Computed values

r²SCAN predicts that the 197Au Mössbauer spectrum of V7Au in Pm-3 has an electric quadrupole splitting at the gold nucleus of 0.00 mm/s.